BEEF-vdW run on BaAu [#221] finished: conventional cell volume (2 atoms) = 66.86 Å³
r2SCAN+U run on CaNi₃CoO₈ [#166] finished: conventional cell volume (hexagonal axes, Z = 3) = 447.3 Å³
DFT-r2SCAN run on Sc₂WN₄ [#63] finished: conventional cell volume (Z = 4) = 346.6 Å³
DFT-r2SCAN run on Rb2LiVO4 [Cmc21] finished: conventional cell volume (32 atoms) = 539.2 Å³
DFT-r2SCAN run on aluminum monosulfide [#225] finished: conventional cell volume = 136.7 Å³, number of formula units Z = 4
optB88-vdW run on Sr2TiSnO6 [I4/m] finished: conventional cell volume = 259.8 Å³, number of formula units Z = 2
B3LYP run on molybdenum tribromide [#59] (remark: it relaxed far from the starting structure) finished: conventional cell volume (16 atoms) = 1420 Å³
DFT-PBE run on Pb2ZrRuO6 [R3m] finished: conventional cell volume (hexagonal axes) = 410.9 Å³, number of formula units Z = 3
vdW-DF-cx run on Sb₃AsS₆ [#26] finished: conventional cell volume = 459.6 Å³, number of atoms in the cell = 20, volume per atom = 22.98 Å³
DFT-r2SCAN run on VNi₁₅Cu₄ [#123] finished: conventional cell volume (Z = 1) = 214.4 Å³
r2SCAN+rVV10 run on NaBr·H₂O [#51] finished: conventional cell volume (Z = 2) = 154.3 Å³
DFT-PBEsol run on La₄Al₂O [#139] finished: conventional cell volume (Z = 2) = 382.8 Å³
MACE-MPA-0+D3(BJ) (machine-learned potential) run on hexagonal InGaO3 [P63/mmc] finished: conventional cell volume = 118.0 Å³, number of formula units Z = 2
PET-MAD-S 1.6 (machine-learned potential) run on CdAl₂HfO₆ [#164] finished: conventional cell volume = 112.1 Å³, number of atoms in the cell = 10
DFT-r2SCAN run on EuGe2-type calcium disilicide [#164] finished: conventional cell volume = 64.23 Å³, number of formula units Z = 1
PET-OMat-S (machine-learned potential) run on Ca₂ZrS₂Se₂ [#139] finished: conventional cell volume (14 atoms) = 365.6 Å³, volume per atom = 26.11 Å³